First-principles data

Ge2Hf (space group Cmcm) was studied in PET-MAD-S 1.6 (machine-learned potential), where its cell volume (Z = 4) equals 213.0 Å³.